First-principles data

Crystal, Space group, Method, Result
radium strontium lead arsenide RaSr2Pb6As6, P-31m, PET-MAD-S 1.6 (machine-learned potential), unit cell volume 480.8 Å³; number of formula units Z 1
ZnTe (zinc telluride), F-43m, revPBE+D3(BJ), unit cell volume (8 atoms) 222.9 Å³
chalcopyrite zinc germanium diphosphide, -, GGA-PBE, volume of the unit cell 327.2 Å³; number of formula units Z 4; volume per atom 20.45 Å³
Ti-Zr compound TiZr15, Pm-3m, PET-OMat-S (machine-learned potential), unit cell volume 360.7 Å³; number of formula units Z 1
InBi (indium monobismuthide), P4/nmm, GGA-PBEsol, unit cell volume (Z = 2) 116.2 Å³
Ru-Cu-Al compound RuCu3Al5, I-4m2, r²SCAN, conventional cell volume 277.7 Å³; number of atoms in the cell 18
mercury hafnium telluride HgHf3Te2, P4/mmm, r²SCAN+rVV10, conventional cell volume (6 atoms) 155.0 Å³
lead cadmium tin telluride Pb3CdSnTe5, R3m, GGA-PBEsol, "cell volume (hexagonal axes, Z = 3) 946.9 Å³"
Al2TeS, Fmmm, GGA-PBEsol, unit cell volume 755.3 Å³; number of formula units Z 8
Ni2CoSe6, Pbca, r²SCAN, cell volume V (36 atoms) 641.9 Å³; volume per atom 17.83 Å³
Sr2ScO3Cl, P4/nmm, r²SCAN+rVV10, volume of the conventional unit cell (Z = 2) 231.8 Å³
magnesium molybdenum selenide MgMoSe4, C2/c, rVV10, unit cell volume 602.8 Å³; number of formula units Z 4
calcium aluminum silicide CaAl2Si2, P-3m1, r²SCAN, unit cell volume (5 atoms) 105.3 Å³
YF3 (yttrium(III) fluoride), Pm-3m, PET-MAD-S 1.6 (machine-learned potential), volume of the conventional unit cell 82.16 Å³; number of atoms in the cell 4; volume per atom 20.54 Å³
Pb2STe, Amm2, r²SCAN+rVV10, unit cell volume 240.6 Å³; number of formula units Z 2
CrSnSeO4, P-1, r²SCAN+U+rVV10, conventional cell volume 764.4 Å³; number of atoms in the cell 56